formula	symmetry	functional	field gradient Vzz (As) [×10²¹ V/m²]	field gradient's asymmetry (As)	quadrupole coupling size (As) [MHz]	highest NQR line (As) [MHz]	field gradient Vzz (N) [×10²¹ V/m²]	field gradient's asymmetry (N)
C₂H₈AsNO₆	#14	r2SCAN+rVV10	7.94	0.72	59.7	32.3	2.72	0.21